DFT results

According to MS1, InPtZr (No. 216) has a volume of the unit cell (12 atoms) of 260.3 Å³ and a volume per atom of 21.69 Å³. At the PBE+D3 level, AsBrCu$_{2}$ (No. 160) shows a unit cell volume (hexagonal axes, 12 atoms) of 249.5 Å³. According to LDA, CdO$_{4}$SnZn (No. 51) has a unit-cell volume of 175.0 Å³, a number of formula units Z of 2 and a volume per atom of 12.50 Å³. At the r2SCAN+rVV10 level, Ba5Sb2OS (P4/mmm) shows a cell volume V of 324.7 Å³ and a number of formula units Z of 1.